According to PET-MAD corrected by r²SCAN, by classical dynamics at 300 K, Si3KrO6 in R-3m (temperature: 1200) has a linear thermal expansion coefficient at 300 K from molecular dynamics with a DFT-corrected potential of -2.4 10⁻⁶/K.